{"compound": "Y2TaNbO8", "space_group": "C2", "method": "DFT-PBEsol", "directional harmonic mean hole mass ⟨1/mh*⟩⁻¹ [m_0]": 1.808}
{"compound": "TiSiC2", "space_group": "P3m1, No. 156", "method": "DFT (LDA)", "directional harmonic mean hole mass ⟨1/mh*⟩⁻¹ [m_0]": 0.300}
{"compound": "InAlN2", "space_group": "R-3m, No. 166", "method": "PW91", "remark": "doubtful", "directional harmonic mean hole mass ⟨1/mh*⟩⁻¹ [m_0]": 0.708}
{"compound": "GaAlSb2", "space_group": "I-42d", "method": "DFT-PBEsol", "directional harmonic mean hole mass ⟨1/mh*⟩⁻¹ [m_0]": 0.104, "shear modulus (VRH average) [GPa]": 29.94, "aggregate Young's modulus Y (VRH) [GPa]": 75.56, "c11 [GPa]": 80.71, "c12 [GPa]": 38.91}
{"compound": "Ta2O5", "space_group": "C2/m", "system": "-1.5% biaxial strain in the (001) plane, other dimensions held", "method": "DFT (LDA)", "remark": "doubtful", "directional harmonic mean hole mass ⟨1/mh*⟩⁻¹ [m_0]": 1.043}
{"compound": "Al2InN3", "space_group": "P-3m1", "method": "DFT-PBE", "remark": "doubtful", "directional harmonic mean hole mass ⟨1/mh*⟩⁻¹ [m_0]": 0.685}
{"compound": "cubic antiperovskite K3AuO", "system": "-1% (001) biaxial strain", "method": "mBJ", "remark": "doubtful", "directional harmonic mean hole mass ⟨1/mh*⟩⁻¹ [m_0]": 2.165}
{"compound": "HfPtSi", "space_group": "F-43m", "system": "+2.4% biaxial strain in the (001) plane, other dimensions held", "method": "GLLB-SC", "directional harmonic mean hole mass ⟨1/mh*⟩⁻¹ [m_0]": 0.385}